DFT results

DFT (PBE) gives AlCCrTa [P63mc, #186] a unit cell volume of 103.1 Å³, a number of formula units Z of 2 and a volume per atom of 12.89 Å³.